DFT results

PBEsol run on magnesium cadmium zinc selenide (Mg₂CdZn₂Se₅) (space group I4̄m2) finished: unit-cell volume = 499.8 Å³, number of formula units Z = 2